[r²SCAN with HSE06 band edges] orthorhombic Bi2TeO6 (space group Cmce), O vacancy, site 8e at 0.25 0.25 0.25, in equilibrium with the phases into which the crystal would decompose (remark: By its imaginary polar vibration the perfect crystal would distort at 0 K, and these numbers are for the undistorted form): formation energy with Fermi level at valence band top (charge +2) = -2.32 eV
[r²SCAN+rVV10] a-Si47N26C16B11 (density 2.835 g/cm³) (remark: a learned potential made the glass): Young's modulus = 248 GPa, mean bond length = 1.878 Å, formation energy = -0.330 eV/atom, pressure = -0.98 GPa
[r²SCAN+U] monoclinic InWO4 (space group P21/c): electron density of states mass = 1.5 m_e, effective density of conduction states at 300 K = 4.6e+19 per cm³, distance to the next conduction band of its spin = 0.31 eV, hole mass = 2.6 m_e, hole density of states mass = 6.3 m_e, effective density of valence states at 300 K = 3.9e+20 per cm³
[r²SCAN+rVV10] monoclinic SrSn2Bi2 (space group P21/m): plasma frequency = 3.09 eV, rms Fermi velocity = 5.46 ×10⁵ m/s, resistivity times mean free path = 30.4 ×10⁻¹⁶ Ω m², lowest plasma frequency = 2.32 eV, highest plasma frequency = 3.80 eV, resistivity times mean free path along best axis = 21.9 ×10⁻¹⁶ Ω m²